First-principles data

thallium scandium chromium oxide TlScCr₂O₈ (P-3m1) by r²SCAN => zz component of the Tl electric-field-gradient tensor in its principal axis system -9.62 ×10²¹ V/m², quadrupole asymmetry parameter for thallium 0.00, zz component of the Sc electric-field-gradient tensor in its principal axis system -1.09 ×10²¹ V/m², quadrupole asymmetry parameter for scandium 0.00, size of the Sc NMR quadrupolar coupling CQ 5.79 MHz, highest nuclear quadrupole resonance frequency of scandium 1.24 MHz
manganese chromium vanadium selenide Mn₂CrVSe₆ (R3) by r²SCAN => zz component of the Cr electric-field-gradient tensor in its principal axis system 0.31 ×10²¹ V/m², quadrupole asymmetry parameter for chromium 0.00, size of the Cr NMR quadrupolar coupling CQ 1.12 MHz, highest nuclear quadrupole resonance frequency of chromium 0.559 MHz, zz component of the V electric-field-gradient tensor in its principal axis system 0.82 ×10²¹ V/m², quadrupole asymmetry parameter for vanadium 0.00
Al₅P₃S₃ (Pmm2), conduction electrons by HSE06 with spin–orbit coupling => S at carrier concentration 1e+18 cm⁻³ and T = 600 K -555 μV/K, S at carrier concentration 1e+19 cm⁻³ and T = 600 K -359 μV/K, S at carrier concentration 1e+20 cm⁻³ and T = 600 K -181 μV/K, S at carrier concentration 1e+21 cm⁻³ and T = 600 K -57 μV/K
intermetallic NiPtZnIn (F-43m) by r²SCAN => plasma frequency 7.09 eV, root-mean-square Fermi velocity 7.91 ×10⁵ m/s, figure of merit ρ0λ 7.92 ×10⁻¹⁶ Ω m²